Calculated properties

Within r²SCAN with HSE06 band edges, interstitial Cu in α-TeO2 (space group P41212) is found to have an ε(3+/2+) − E_v of 0.23 eV, an E_c − ε(3+/2+) of 3.93 eV, an ε(2+/+) − E_v of 1.48 eV, an E_c − ε(2+/+) of 2.68 eV, an ε(+/−) − E_v of 2.86 eV and an E_c − ε(+/−) of 1.30 eV. LuMnF6 (space group I4/mmm) was studied in r²SCAN+U, where its computed direct gap E_g^dir equals 1.46 eV. Within r²SCAN, PdPt2Cu9 (space group #123) is found to have a bare Drude plasma energy of 6.61 eV, a −ε_1/ε_2 at 633 nm of 0.61, a solar absorptance of an opaque sample of 32 %, a T_vis of a 10 nm film of 27 %, an energy width ΔE of the hyperbolic window of 0.00 eV and an average interband ε₂ between 800 and 2500 nm of 21. Sr(VO)2(AsO4)2 (space group #19) was studied in r²SCAN+U, where its number of electrons in occupied 2p states per O atom equals 4.9 and its centroid of the occupied O 2p PDOS (E_VBM = 0) equals -3.61 eV. Y(SeO4)F (space group #12) (evaluated at temperature T = 300 K) was studied in r²SCAN, where its median group speed of heat-conducting phonon modes equals 2.7 km/s. Within r²SCAN, a C–C defect pair (C_Al–C_Al) in alpha-aluminum(III) oxide (space group #167) is found to have an ε(4+/3+) − E_v of -0.60 eV and an ε(3+/2+) − E_v of -0.33 eV. Rb3NpF6 (space group #5) was studied in r²SCAN, where its mean atomic volume equals 22.1 Å³ per atom. Mg6MnGa2 (space group #8) was studied in r²SCAN, where its C11 equals 78.5 GPa, its C12 equals 30.2 GPa, its C13 equals 34.7 GPa, its C22 equals 92.7 GPa, its C23 equals 28.3 GPa and its C33 equals 73.0 GPa. MgRu2Sn (space group #225) was studied in r²SCAN, where its absorption cross section per unit volume of a small sphere in water from 400 to 700 nm equals 18 μm²/μm³ and its absorption cross section per unit volume of a small sphere in water from 700 to 1350 nm equals 13 μm²/μm³. Within r²SCAN, Sc8IrAg2 (space group #12) is found to have an E_f of -0.35 eV/atom. MnFeCo2Si2 (space group P21/c) (2 + 2 superlattice) was studied in r²SCAN, where its mean atomic volume equals 11.6 Å³ per atom. Ni2ZrSb (space group #194) was studied in r²SCAN, where its dimensionless electron–phonon coupling (EPC) strength λ equals 0.52, its Σλ_ν/λ for the three lowest phonon branches (ν = 1–3) equals 30 %, its critical temperature for superconductivity equals 1.3 K, its superconducting Tc from anisotropic theory equals 1.8 K, its McMillan superconducting critical temperature equals 1.5 K and its Tc (Allen-Dynes) equals 1.5 K. Within HSE06+SOC, n-type carriers in LaAlH6 (space group #166) is found to have a thermoelectric power (TEP) at 300 K with doping of 1e+18 per cubic centimetre of -422 μV K⁻¹, a thermoelectric power (TEP) at 300 K with doping of 1e+19 per cubic centimetre of -245 μV K⁻¹, a thermoelectric power (TEP) at 300 K with doping of 1e+20 per cubic centimetre of -136 μV K⁻¹ and a thermoelectric power (TEP) at 300 K with doping of 1e+21 per cubic centimetre of -50 μV K⁻¹. Within r²SCAN, W2Co21B6 (space group Fm-3m) is found to have an imaginary dielectric function ε_2(633 nm) of 28. Within r²SCAN, Sn substituting for Al (6-fold site) in La3NiAl5 (space group P-62m) (6.67% Sn) is found to have a DOS near E_F (about ±0.4 eV) of 0.588 states/eV per atom. Within r²SCAN, TaNi4Ir (space group #216) is found to have a bare Drude plasma energy of 3.36 eV, a lowest plasmon excitation energy of 17.74 eV, a −ε_1/ε_2 at 633 nm of 0.08, a solar absorptance of an opaque sample of 37 %, a T_vis of a 10 nm film of 16 % and an average interband ε₂ between 800 and 2500 nm of 62. Within r²SCAN+rVV10, C18H14N2 (space group P21) is found to have an E_hull of 159 meV atom⁻¹, a cohesive energy of 5.33 eV/atom and a theoretical density of 1.43 g/cm³. RbEuBeF6 (space group #11) was studied in r²SCAN, where its average QTAIM charge of Rb equals 0.92 e, its average QTAIM charge of Eu equals 2.35 e, its average QTAIM charge of Be equals 1.78 e and its average QTAIM charge of F equals -0.84 e. Within r²SCAN, Ce2Ni5Cu5 (space group Pmmm) (remark: the magnetic order is undecided) is found to have a largest atomic magnetic moment of 0.77 Bohr magnetons, a volume magnetization μ_0M of 0.05 T, an absolute value of the spin polarization at E_F of 30 % and an energy of the lowest non-ferromagnetic order relative to the ferromagnetic state of -2 meV per magnetic atom. C10H8Br4Cu2S8 (space group P21/c) was studied in r²SCAN+rVV10, where its bulk/shear modulus ratio equals 2.17, its longitudinal sound velocity equals 3.05 km/s, its shear wave velocity equals 1.63 km/s, its average sound velocity equals 1.82 km/s, its Debye characteristic temperature equals 217 K and its glass limit of κ_lat equals 0.56 W/m·K. NbV2Sb (space group #40) was studied in r²SCAN, where its maximum sphere-projected spin moment equals 0.53 Bohr magnetons, its average spin splitting within 1 eV below the valence band maximum equals 0.020 eV, its average spin splitting in the lowest 1 eV of unoccupied states equals 0.019 eV and its ΔE (lowest non-altermagnetic order minus lowest altermagnetic order) equals -0.1 meV per magnetic atom. Ca2NiP (space group #38) was studied in r²SCAN, where its main component V_zz of the EFG tensor at Ni equals -4.61 ×10²¹ V/m², its quadrupole asymmetry parameter for nickel equals 0.18, its size of the Ni NMR quadrupolar coupling C_Q equals 18.0 MHz, its highest-frequency Ni NQR line equals 9.07 MHz, its main component V_zz of the EFG tensor at P equals 2.47 ×10²¹ V/m² and its quadrupole asymmetry parameter for phosphorus equals 0.04. FeNi9Si2 (space group P4/mmm) was studied in r²SCAN, where its number of electrons in occupied 3d states per Fe atom equals 6.5, its DOS-weighted average of E − E_F over occupied Fe 3d states equals -3.83 eV, its number of electrons in occupied 3d states per Ni atom equals 8.8, its DOS-weighted average of E − E_F over occupied Ni 3d states equals -2.32 eV, its number of electrons in occupied 3p states per Si atom equals 3.1 and its DOS-weighted average of E − E_F over occupied Si 3p states equals -5.13 eV. Within r²SCAN+rVV10 with HSE06 band edges, As on the Sb site (As_Sb) in Sr4SbAsO (space group #107) (growth conditions most conducive to defect formation) is found to have a formation energy for E_F in the middle of the band gap of 0.05 eV. Within PBEsol, CdInGaTe2S2 (space group #1) (keeping the ZnInGaTe2S2 lattice) is found to have a lowest zone-center optical phonon frequency (negative if imaginary) of 54.17 cm-1. ScAuAl (space group P-62c) was studied in r²SCAN+rVV10, where its E_f equals -0.82 eV/atom. V5Sb(PO4)6 (space group #1) was studied in r²SCAN+U, where its mean atomic volume equals 12.1 Å³ per atom. Within r²SCAN, 189Os Mössbauer spectroscopy of CsCl-type HfOs is found to have an Os isomer shift relative to a ¹⁸⁹Ir source of -0.70 mm/s and a Mössbauer quadrupole coupling of osmium of 0.00 mm/s. Within r²SCAN+rVV10, CdSnSbAs (space group #24) is found to have a cadmium phonon band centre of 96 cm-1, a tin phonon band centre of 128 cm-1, an antimony phonon band centre of 122 cm-1 and an arsenic phonon band centre of 160 cm-1. Within PBEsol+DMFT, YFe6Si6 (space group #191) is found to have a long-time d-shell moment in the paramagnet (maximum over sites) of 0.926 Bohr magnetons and a largest equal-time local magnetic moment of any d shell of 1.901 Bohr magnetons. Yb2Cr2C3 (space group #12) was studied in r²SCAN, where its total magnetic moment per atom equals 0.00 Bohr magnetons per atom. Within r²SCAN+rVV10, Sr2ZnSb2 (space group #72) is found to have a first-neighbor distance r(Zn–Sb) of 2.74 Å and a first-neighbor distance r(Sr–Zn) of 3.23 Å.